| crystal | symmetry | functional | result |
|---|---|---|---|
| C10H15N5O6PbS2 | P-1 | r2SCAN+rVV10 | field gradient Vzz (Pb) -31.0 ×10²¹ V/m²; field gradient's asymmetry (Pb) 0.19 |
| Y2Ni2Al | Immm | r²SCAN | field gradient Vzz (Y) 4.58 ×10²¹ V/m²; field gradient's asymmetry (Y) 0.50; field gradient Vzz (Ni) 4.80 ×10²¹ V/m²; field gradient's asymmetry (Ni) 0.04; quadrupole coupling size (Ni) 18.8 MHz; highest NQR line (Ni) 9.39 MHz |
| Ca3Au4Si2 | C2/m | r²SCAN | field gradient Vzz (Si) 1.78 ×10²¹ V/m² |
| Sc4AsTe2Se | P2/m | r²SCAN | field gradient Vzz (As) 0.33 ×10²¹ V/m²; field gradient's asymmetry (As) 0.26; quadrupole coupling size (As) 2.51 MHz; highest NQR line (As) 1.27 MHz; field gradient Vzz (Se) -1.51 ×10²¹ V/m²; field gradient's asymmetry (Se) 0.46 |
| Ni8Ga2Sb | C2/m | r²SCAN | field gradient Vzz (Ga) -3.05 ×10²¹ V/m²; field gradient's asymmetry (Ga) 0.94; quadrupole coupling size (Ga) 12.6 MHz; highest NQR line (Ga) 7.18 MHz; field gradient Vzz (Sb) -6.36 ×10²¹ V/m²; field gradient's asymmetry (Sb) 0.13 |
| MgHf2Co2Ir2Al | P-4m2 | r²SCAN | field gradient Vzz (Mg) -0.09 ×10²¹ V/m²; field gradient's asymmetry (Mg) 0.69; quadrupole coupling size (Mg) 0.431 MHz; highest NQR line (Mg) 0.120 MHz; field gradient Vzz (Co) 0.38 ×10²¹ V/m² |
| Ca3Rh2P2 | Pbcm | r²SCAN | field gradient Vzz (Rh) 14.7 ×10²¹ V/m²; field gradient's asymmetry (Rh) 0.33 |
| HfFe2Al5 | I4/mmm | r²SCAN | field gradient Vzz (Hf) 0.78 ×10²¹ V/m²; field gradient's asymmetry (Hf) 0.00; quadrupole coupling size (Hf) 63.7 MHz; highest NQR line (Hf) 13.7 MHz; field gradient Vzz (Fe) -0.35 ×10²¹ V/m²; field gradient's asymmetry (Fe) 0.00 |
| Rb2PdSb2 | Cmcm | r2SCAN+rVV10 | field gradient Vzz (Sb) 22.8 ×10²¹ V/m²; field gradient's asymmetry (Sb) 0.06; quadrupole coupling size (Sb) 300 MHz; highest NQR line (Sb) 89.9 MHz |
| BaMg2Al2N4 | Cm | r²SCAN | field gradient Vzz (Ba) 5.23 ×10²¹ V/m²; field gradient's asymmetry (Ba) 0.46; quadrupole coupling size (Ba) 29.8 MHz; highest NQR line (Ba) 15.4 MHz |
| Ti2MnRh | P4/mmm | r²SCAN | field gradient Vzz (Ti) -0.09 ×10²¹ V/m²; field gradient's asymmetry (Ti) 0.00; quadrupole coupling size (Ti) 0.519 MHz; highest NQR line (Ti) 0.111 MHz; field gradient Vzz (Mn) 2.34 ×10²¹ V/m²; field gradient's asymmetry (Mn) 0.00 |
| Mn3Ni3As2P | P-62m | r²SCAN | field gradient Vzz (Mn) 1.76 ×10²¹ V/m²; field gradient's asymmetry (Mn) 0.92; quadrupole coupling size (Mn) 14.1 MHz; highest NQR line (Mn) 3.77 MHz; field gradient Vzz (Ni) 1.13 ×10²¹ V/m²; field gradient's asymmetry (Ni) 0.75 |
| ScZrPtGa | Amm2 | r²SCAN | field gradient Vzz (Sc) 1.59 ×10²¹ V/m²; field gradient's asymmetry (Sc) 0.49; quadrupole coupling size (Sc) 8.44 MHz; highest NQR line (Sc) 1.76 MHz; field gradient Vzz (Zr) 4.37 ×10²¹ V/m² |
| Cu3Pd4O12 | Im-3 | r²SCAN | field gradient Vzz (Cu) -10.7 ×10²¹ V/m²; field gradient's asymmetry (Cu) 0.03; quadrupole coupling size (Cu) 56.7 MHz; highest NQR line (Cu) 28.4 MHz; field gradient Vzz (O) -19.2 ×10²¹ V/m²; field gradient's asymmetry (O) 0.24 |
| (NH4)3Fe(PO3F)2F2 | P21/m | r2SCAN+U+rVV10 | field gradient Vzz (Fe) -1.67 ×10²¹ V/m²; field gradient's asymmetry (Fe) 0.05 |
| BaAuZn | P-6m2 | r²SCAN | field gradient Vzz (Ba) -6.41 ×10²¹ V/m²; field gradient's asymmetry (Ba) 0.00; quadrupole coupling size (Ba) 36.6 MHz; highest NQR line (Ba) 18.3 MHz; field gradient Vzz (Zn) 7.52 ×10²¹ V/m²; field gradient's asymmetry (Zn) 0.00 |
| CsCuPuSe3 | Cmcm | r2SCAN+rVV10 | field gradient Vzz (Cs) 5.92 ×10²¹ V/m²; field gradient's asymmetry (Cs) 0.70; quadrupole coupling size (Cs) 0.491 MHz; highest NQR line (Cs) 0.100 MHz; field gradient Vzz (Cu) 0.184 ×10²¹ V/m²; field gradient's asymmetry (Cu) 0.48 |
| Sr2YRh4Sb3 | P-4m2 | r²SCAN | field gradient Vzz (Sr) 2.73 ×10²¹ V/m²; field gradient's asymmetry (Sr) 0.12; quadrupole coupling size (Sr) 20.2 MHz; highest NQR line (Sr) 3.36 MHz; field gradient Vzz (Y) 8.74 ×10²¹ V/m²; field gradient's asymmetry (Y) 0.00 |
| Mn4AuGaN2 | P-6m2 | r²SCAN | field gradient Vzz (Ga) -11.1 ×10²¹ V/m²; field gradient's asymmetry (Ga) 0.19; quadrupole coupling size (Ga) 45.8 MHz; highest NQR line (Ga) 23.1 MHz; field gradient Vzz (N) 0.51 ×10²¹ V/m² |
| CuNi2S3 | Fdd2 | r²SCAN | field gradient Vzz (Cu) 1.34 ×10²¹ V/m²; field gradient's asymmetry (Cu) 0.23; quadrupole coupling size (Cu) 7.15 MHz; highest NQR line (Cu) 3.61 MHz |
| Nb3Co8Zn | R3m | r²SCAN | field gradient Vzz (Zn) 0.10 ×10²¹ V/m²; field gradient's asymmetry (Zn) 0.00; quadrupole coupling size (Zn) 0.303 MHz; highest NQR line (Zn) 0.091 MHz |
| Bi2O2(BO3) | Cmc21 | r²SCAN | field gradient Vzz (Bi) -19.0 ×10²¹ V/m²; field gradient's asymmetry (Bi) 0.74; quadrupole coupling size (Bi) 194 MHz; highest NQR line (Bi) 30.8 MHz; field gradient Vzz (B) 3.15 ×10²¹ V/m²; field gradient's asymmetry (B) 0.07 |
| SrPdPtIn2 | P4/nmm | r²SCAN | field gradient Vzz (Sr) 1.36 ×10²¹ V/m²; field gradient's asymmetry (Sr) 0.00; quadrupole coupling size (Sr) 10.0 MHz; highest NQR line (Sr) 1.67 MHz; field gradient Vzz (Pd) 6.85 ×10²¹ V/m²; field gradient's asymmetry (Pd) 0.00 |
| YCuTe2 | P-421m | r2SCAN+rVV10 | field gradient Vzz (Te) 16.3 ×10²¹ V/m²; field gradient's asymmetry (Te) 0.85 |
| Tl2BeSnF6 | P1 | r²SCAN | field gradient Vzz (Be) -0.162 ×10²¹ V/m²; field gradient's asymmetry (Be) 0.37; quadrupole coupling size (Be) 0.207 MHz; highest NQR line (Be) 0.106 MHz; field gradient Vzz (Sn) -26.9 ×10²¹ V/m²; field gradient's asymmetry (Sn) 0.41 |
| CsLiGaI3 | P21/m | r2SCAN+rVV10 | field gradient Vzz (Cs) -2.10 ×10²¹ V/m²; field gradient's asymmetry (Cs) 0.04; quadrupole coupling size (Cs) 0.174 MHz; highest NQR line (Cs) 0.037 MHz; field gradient Vzz (Li) -0.041 ×10²¹ V/m²; field gradient's asymmetry (Li) 0.73 |
| TaPd3Pt4 | I4/mmm | r²SCAN | field gradient Vzz (Ta) -8.90 ×10²¹ V/m²; field gradient's asymmetry (Ta) 0.00; quadrupole coupling size (Ta) 682 MHz; highest NQR line (Ta) 146 MHz |
| Sr2Pd4BiSb3 | P-4m2 | r²SCAN | field gradient Vzz (Sr) 1.29 ×10²¹ V/m²; field gradient's asymmetry (Sr) 0.18; quadrupole coupling size (Sr) 9.54 MHz; highest NQR line (Sr) 1.59 MHz; field gradient Vzz (Bi) -54.2 ×10²¹ V/m²; field gradient's asymmetry (Bi) 0.00 |
| LuNiPb | P-62m | r²SCAN | field gradient Vzz (Lu) -7.84 ×10²¹ V/m²; field gradient's asymmetry (Lu) 0.49; quadrupole coupling size (Lu) 661 MHz; highest NQR line (Lu) 138 MHz; field gradient Vzz (Pb) -20.0 ×10²¹ V/m²; field gradient's asymmetry (Pb) 0.55 |
| CsLiZrBr6 | P-31c | r2SCAN+rVV10 | field gradient Vzz (Cs) -6.03 ×10²¹ V/m²; field gradient's asymmetry (Cs) 0.00; quadrupole coupling size (Cs) 0.500 MHz; highest NQR line (Cs) 0.107 MHz; field gradient Vzz (Li) 0.00 ×10²¹ V/m²; field gradient Vzz (Zr) -0.47 ×10²¹ V/m² |
| GaPoCl | Pnnm | r2SCAN+rVV10 | field gradient Vzz (Ga) -1.39 ×10²¹ V/m²; field gradient's asymmetry (Ga) 0.35; quadrupole coupling size (Ga) 5.76 MHz; highest NQR line (Ga) 2.94 MHz; field gradient Vzz (Po) -29.5 ×10²¹ V/m²; field gradient's asymmetry (Po) 0.11 |
| Cd3Zn3(BO3)4 | R3 | r²SCAN | field gradient Vzz (Cd) 9.61 ×10²¹ V/m²; field gradient's asymmetry (Cd) 0.47; field gradient Vzz (Zn) 5.94 ×10²¹ V/m²; field gradient's asymmetry (Zn) 0.38; quadrupole coupling size (Zn) 17.5 MHz; highest NQR line (Zn) 5.12 MHz |